DFT results

Task: estimate the r2SCAN+rVV10 result for P6422 TaSi2(10-11) on I4/mmm Hf3Te2(001).
Answer: work of interfacial separation 0.65 J/m2, shortest interatomic distance across the interface 2.87 Å and work function of TaSi₂ minus that of Hf₃Te₂ 0.55 eV